- Co4RuNi [P-6m2]: GGA-PBEsol E_f 0.09 eV atom⁻¹
- Al4Cu4Ca3 [I-43m]: r²SCAN E_f -0.25 eV atom⁻¹
- C9H12N2O5 [P21]: r2SCAN+rVV10 E_f -0.37 eV atom⁻¹
- HgBa2Te2F2 [P-4m2]: r2SCAN+rVV10 E_f -2.49 eV atom⁻¹
- NbLi2Cl6 [Pnnm]: r²SCAN E_f -1.76 eV atom⁻¹
- elpasolite CrNaRb2F6: r2SCAN+U E_f -3.15 eV atom⁻¹
- Ga4Cu2As2Se3S [C2]: GGA-PBEsol E_f -0.42 eV atom⁻¹
- AlScSb2 [P63mc]: SevenNet-0 (machine-learned potential) E_f -0.41 eV atom⁻¹
- VSr2O4F [Pc]: r²SCAN E_f -3.30 eV atom⁻¹
- PbPdMg5 [P4/mmm]: r²SCAN E_f -0.31 eV atom⁻¹
- Tb4Gd3CaN8 [Cmmm]: r²SCAN E_f -1.72 eV atom⁻¹
- SnVTa2 [Ama2]: r²SCAN E_f -0.07 eV atom⁻¹
- Al2BaGe2 [I4/mmm]: r²SCAN (remark: doubtful: it relaxed to a cell whose proportions differ from the given one's by over 8%) E_f -0.47 eV atom⁻¹
- AmAl4Pr3O12 [C2]: r²SCAN E_f -3.49 eV atom⁻¹
- Fe2BaSi2O7 [P21/c]: r2SCAN+U E_f -2.68 eV atom⁻¹
- Pd14Te [P-1]: r²SCAN E_f -0.07 eV atom⁻¹
- InAcLaN3 [P21/m]: r²SCAN E_f -1.00 eV atom⁻¹
- ScPt8 [I4/mmm]: r²SCAN E_f -0.52 eV atom⁻¹
- Pt4Fe5 [I4/mmm]: r²SCAN E_f -0.25 eV atom⁻¹
- PtLi2TeO6 [Pnn2]: r²SCAN E_f -1.39 eV atom⁻¹
- L12 Pt3Zr [Pm-3m]: r²SCAN E_f -1.11 eV atom⁻¹; vs experiment: Pt3Zr (P63/mmc): formation enthalpy -552 kJ/mol, or -1.43 eV/atom (298 K)
- Cu4TiHf2Si4 [Immm]: r²SCAN E_f -0.50 eV atom⁻¹
- ThCu2Ba2S5 [C2/m]: r2SCAN+rVV10 E_f -1.83 eV atom⁻¹
- Fr3VBr6 [R-3c]: r2SCAN+U+rVV10 E_f -1.62 eV atom⁻¹